Simulation summary

trigonal Ca2Au2PSb (space group P3m1), P = 4 GPa; DFT-HSE06; density of electronic states g(E) within roughly 0.2 eV on either side of the Fermi level: 0.032 states/eV per atom
Co7Pt (space group Fmm2); DFT-r2SCAN; net magnetization: 1.65 Bohr magnetons per atom
keithconnite (Pd20Te7), Bi_Pd (site 3 of 4), substitution level 1/20; DFT-PBEsol; substitution energy: 0.72 eV
triclinic C32H37BrO5 (space group P1); r²SCAN + spin-orbit coupling; spin splitting of the valence band: 0.00 meV; conduction-electron spin splitting: 0.00 meV
triclinic C26H48N2O4 (space group P-1); r²SCAN+rVV10; average C Bader charge: 0.23 e; average H Bader charge: 0.03 e; average O Bader charge: -1.25 e; average N Bader charge: -1.31 e
tetragonal Sc3Pd2Ni (space group P4/mmm), Co_Pd, substitution level 1/8; TM; density of electronic states g(E) within roughly 0.4 eV on either side of the Fermi level: 0.692 states/eV per atom
amorphous La50Zr50 oxynitride with 30% N; r²SCAN+rVV10 (remark: a learned potential made the glass); optical dielectric constant: 5.23; static relative permittivity: 28.3
hexagonal BaAg2 (space group P6/mmm); DFT-r2SCAN; spectral width of the hyperbolic regime: 0.00 eV; mean ε2 over 800–2500 nm (interband only, no Drude term): 21
1L WSSe (S side down) on a Pt(100) electrode; r²SCAN+rVV10; unrelaxed separation energy per unit area: 1.49 J/m2; interlayer distance: 2.26 Å; WF of the contact: 5.83 eV; shift of the vacuum level caused by the 2D overlayer: -1.64 eV
tetragonal Y2AuGa7 (space group P4mm); DFT-r2SCAN; unscreened Drude ħω_p: 3.20 eV; smallest principal value of unscreened ħω_p: 1.75 eV; energy of the lowest plasmon mode: 13.76 eV; −Re(ε)/Im(ε) at a wavelength of 633 nm: 0.27; opaque-surface solar absorptance α_sol: 34 %; fraction of daylight transmitted by a 10-nm-thick film: 16 %
trigonal Ti3NbAl2(11-21) (space group P-3m1); DFT-r2SCAN; γ_surf: 2.33 J/m2
rhombohedral Ti5Al2C2N (space group R-3m), Sn_Ti (next to 3 C), substitution level 1/20; DFT-PBEsol; density of electronic states g(E) within roughly 0.4 eV on either side of the Fermi level: 0.405 states/eV per atom
wurtzite MgSe (space group P63mc); DFT (LDA); cell volume per atom: 25.8 Å^3/atom
Ag6AuIn (space group P-6m2); DFT-r2SCAN; modulus of rigidity: 30.0 GPa; E: 82.2 GPa; negative ratio of transverse to axial strain: 0.37; density: 11.2 g/cm³; K: 104 GPa; Ranganathan–Ostoja-Starzewski anisotropy index: 0.26
tetragonal TiTaN(110) (space group P4/nmm); DFT-r2SCAN; γ_surf: 2.07 J/m2
monoclinic AgAlTeSe(110) (space group Cc), outermost layer Ag, subsurface Te, from the bulk band edges; DFT-HSE06; VBM depth below vacuum: 5.76 eV
hexagonal Er(OH)3(11-20) (space group P6_3/m), outermost layer 2 H, subsurface O and O, from the bulk band edges; DFT-HSE06 (remark: 4f levels left out); VBM depth below vacuum: 6.55 eV
monoclinic AuCrO4 (space group P2_1/m); r²SCAN+U; average gold spin moment with its induced spin polarisation included: 0.20 μ_B
rhombohedral AcCd2BiO6 (space group R3), (0001) plane strained biaxially by -2.4%; DFT-PBEsol; cell volume per atom: 14.9 Å^3/atom
SrSbAsO6 (space group P312); OFR2; computed minimum direct band gap: 3.379 eV
tetragonal W3B2 (space group P4/mbm); MS1; cell volume per atom: 11.4 Å^3/atom
rhombohedral GeSb2Te4 (space group R-3m), (0001) plane strained biaxially by +4.5%; DFT-r2SCAN; density of electronic states g(E) within roughly 0.2 eV on either side of the Fermi level: 0.476 states/eV per atom; average in-plane normal stress (+ tensile, − compressive): 1.932 GPa
elpasolite K2NaScF6 (space group Fm-3m); DFT-HSE06; computed smallest direct band-gap energy E_g,dir: 9.18 eV; computed energy gap including spin-orbit interaction: 9.16 eV
cubic HfTaCo2 (space group Fm-3m); DFT-r2SCAN; bulk modulus K: 184 GPa